Calculated properties

We ran DFT (r2SCAN) on orthorhombic zinc hydroxyfluoride [Pnma] and found that its EFG V$_{zz}$ (Zn) is -2.46 ×10²¹ V/m², its Zn quadrupolar asymmetry parameter η$_{Q}$ is 0.28, its modulus of the zinc nuclear quadrupole coupling e²Qq/h is 7.25 MHz, its highest nuclear quadrupole resonance frequency of zinc is 2.14 MHz, its EFG V$_{zz}$ (O) is 10.4 ×10²¹ V/m² and its O quadrupolar asymmetry parameter η$_{Q}$ is 0.01.
We ran DFT (r2SCAN) on CuAuTeSe3 [P21/m] and found that its elastic tensor component C$_{44}$ is 23.4 GPa, its elastic tensor component C$_{55}$ is 21.5 GPa, its elastic tensor component C$_{66}$ is 24.7 GPa, its elastic tensor component C$_{15}$ is 1.6 GPa, its elastic tensor component C$_{25}$ is 5.3 GPa and its elastic tensor component C$_{35}$ is 11.9 GPa.
We ran r2SCAN+rVV10 on tetragonal Bi$_{2}$OSe$_{2}$ [P4/nmm] and found that its formation enthalpy is -0.7 eV/atom.
When monoclinic Rb$_{4}$TeI$_{7}$ [C2/m] is calculated with r2SCAN+rVV10, the average net Bader charge per Rb atom is 0.84 e, the average net Bader charge per Te atom is 0.24 e and the average net Bader charge per I atom is -0.51 e.
When tetragonal Tm$_{2}$Os$_{3}$Ga$_{10}$ [P4/mbm] is calculated with DFT (r2SCAN), the N(E$_{F}$) is 0.18 per eV per atom.
When orthorhombic NiBi$_{2}$ [Pnma] is calculated with r2SCAN+rVV10, the N(E$_{F}$) is 0.44 per eV per atom.
We ran r2SCAN+rVV10 on CuTeSe4 [P2/c] and found that its shear modulus is 15.2 GPa, its elastic modulus (E) is 39.9 GPa, its ν is 0.31, its mass per unit volume is 5.54 g/cm^3, its inverse volume compressibility is 34.4 GPa and its Ranganathan–Ostoja-Starzewski anisotropy index is 0.46.
When La4As3 [I-43d] is calculated with r2SCAN+rVV10, the shortest La–As bond length is 3.03 Å.
We ran r2SCAN+rVV10 on Tl3Mn2ScTe6 [C2/m] and found that its local magnetic moment on Mn is 4.23 Bohr magnetons and its local magnetic moment on Sc is 0.05 Bohr magnetons.
When rhombohedral BiMgO$_{3}$ [R$\bar{3}$] is calculated with DFT (r2SCAN), the convex hull distance ΔE$_{hull}$ is 99 meV atom⁻¹, the atomisation energy per atom is 4.26 eV/atom, the mass per unit volume is 6.94 g/cm^3 and the ΔH$_{f}$ (incl. SOC) is -1.655 eV/atom.
When trigonal BaTiPoO$_{6}$ [P$\bar{3}$1c] is calculated with DFT (r2SCAN), the convex hull distance ΔE$_{hull}$ is 57 meV atom⁻¹, the atomisation energy per atom is 5.08 eV/atom, the mass per unit volume is 5.66 g/cm^3 and the ΔH$_{f}$ (incl. SOC) is -2.123 eV/atom.
We ran r2SCAN+rVV10 on a random solid solution of GeSnSe (89.6% Ge) [Pnma] and found that its alloy formation energy relative to the end members is 2.4 meV atom⁻¹, its mixing enthalpy interaction parameter is 0.051 eV per shared site, its mass per unit volume is 5.40 g/cm^3 and its excess volume over the linear Vegard interpolation between end members is 0.2 %.
When trigonal AgHg$_{2}$PaBr$_{6}$ [P$\bar{3}$m1] is calculated with r2SCAN+rVV10 shifted to the HSE06 gap, the calculated offset of the absorption onset above the band gap is 0.07 eV, the direct-transition absorption onset at α = 10 × 10⁴ cm⁻¹ is 2.68 eV, the direct absorption coefficient at 589 nm is 4.5 per μm and the photovoltaic efficiency limit of a 0.5 μm film from direct optical transitions is 22.6 %.
When triclinic C$_{16}$H$_{11}$Cl$_{3}$O$_{5}$ [P$\bar{1}$] is calculated with r2SCAN+rVV10 shifted to the HSE06 gap, the refractive index n (λ → ∞) is 1.93, the high-frequency dielectric constant is 3.74, the refractive index n (λ = 589 nm) is 2.21, the birefringence in the long-wavelength limit is 0.570, the birefringence at 589 nm is 1.062 and the direct-transition absorption onset at α = 1 × 10⁴ cm⁻¹ is 2.38 eV.
We ran PET-MAD-S 1.6 (machine-learned potential) on SrCu2Se2 [I4/mmm] and found that its average volume per atom is 20 Å³ per atom.
We ran r2SCAN+rVV10 on Y8SiBi5 [I-4] and found that its net spin moment is 0.3 μB per atom.
We ran DFT (r2SCAN) on rhombohedral KTl$_{2}$Sc$_{3}$F$_{12}$ [R$\bar{3}$m] and found that its average QTAIM atomic volume of K is 19.1 Å³, its average QTAIM atomic volume of Tl is 35.4 Å³, its average QTAIM atomic volume of Sc is 8.1 Å³ and its average QTAIM atomic volume of F is 16.5 Å³.
When orthorhombic La$_{6}$Mg$_{5}$Bi [Cmmm] is calculated with DFT (r2SCAN), the Bi 6p orbital occupancy per atom is 3.7 and the mean energy of the filled bismuth 6p states measured from the Fermi level is -2.54 eV.
We ran DFT (r2SCAN) on Y6SnP2Se3 [C2/m] and found that its bulk modulus B$_{0}$ is 76 GPa.
We ran DFT (r2SCAN) on hexagonal Hf$_{2}$TaInC$_{2}$ [P6$_{3}$/mmc] (remark: metallic, and in good metals electrons carry most of the heat) and found that its κ$_{e}$ (Wiedemann–Franz, 300 K) is 42 W/mK, its Pugh's ductility index (B/G) is 1.43, its longitudinal speed of sound is 5.22 km/s, its transverse wave speed c$_{T}$ is 3.14 km/s, its average sound velocity is 3.47 km/s, its Debye temperature T$_{D}$ is 417 K and its minimal lattice thermal conductivity (k$_{min}$) is 1.0 W/mK.
We ran DFT (r2SCAN) on orthorhombic distrontium silicide (remark: without LO-TO splitting) and found that its highest Γ-point phonon frequency is 235 cm-1.
We ran r2SCAN+U on Cs3NaPu2I9 [C2/m] and found that its average QTAIM atomic volume of Cs is 47.1 Å³, its average QTAIM atomic volume of Na is 9.8 Å³, its average QTAIM atomic volume of Pu is 24.0 Å³ and its average QTAIM atomic volume of I is 58.0 Å³.
When a neutral vacancy on the Nb sublattice (V$_\text{Nb}$) (site 2 of 5) in tetragonal TaNb$_{14}$Sn [P4/mmm] (32-atom simulation cell, with respect to the elemental phases) is calculated with DFT (PBEsol), the formation enthalpy is 2.4 eV.
When rhombohedral ordered Mg$_{0.25}$Cd$_{0.5}$Zn$_{0.25}$Te [R3m] (R3m-ordered, unlike-pair fraction 30%) is calculated with hybrid DFT (HSE06), the formation enthalpy is -0.7 eV/atom.
When orthorhombic Pd$_{6}$CuAu$_{2}$Zn$_{3}$ [Cmmm] is calculated with PET-OMat-S (machine-learned potential), the lowest zone-center optical phonon frequency (negative if imaginary) is 62.16 cm-1.
When tetragonal TiAuGa$_{2}$ [P4/mmm] is calculated with DFT (r2SCAN), the Ti 3d orbital occupancy per atom is 3.0, the mean energy of the filled titanium 3d states measured from the Fermi level is -1.72 eV, the Au 5d orbital occupancy per atom is 9.5, the mean energy of the filled gold 5d states measured from the Fermi level is -5.41 eV, the Ga 4s orbital occupancy per atom is 1.2 and the mean energy of the filled gallium 4s states measured from the Fermi level is -6.78 eV.
When Cu2Sb [P4/nmm] is calculated with MS-PBEl, the density of states N(E) averaged over approximately E$_{F}$ ± 0.2 eV is 0.281 states/eV per atom.
When La4H7 [P-43m] is calculated with DFT (r2SCAN) (remark: the magnetic order is undecided), the net spin moment is 0.1 μB per atom.
When a monoclinic NaVSi$_{2}$O$_{6}$(100) slab [C2/c] (outermost layer half a plane of NaV, subsurface O) is calculated with r2SCAN+U, the energy of filled surface states above the top of the valence band is 0.31 eV and the half the trace of the surface stress tensor (tensile positive) is -3.1 N/m.
When monoclinic TlAlPAs [Cm] (at the lattice parameters of InAlPAs) is calculated with GW (G0W0 from r2SCAN), the calculated electronic band gap is 1.1 eV.
When trigonal chromium dioxide [P$\bar{3}$1m] is calculated with r2SCAN+U, the formation enthalpy is -2.0 eV/atom. When CrO2 (P42/mnm) is measured, the formation enthalpy is -582.8 kJ/mol (298 K).
When cubic Fr$_{2}$YAgF$_{6}$ [Fm$\bar{3}$m] is calculated with DFT (r2SCAN), the convex hull distance ΔE$_{hull}$ is 0.0 meV atom⁻¹, the mass per unit volume is 6.26 g/cm^3 and the ΔH$_{f}$ (incl. SOC) is -3.186 eV/atom.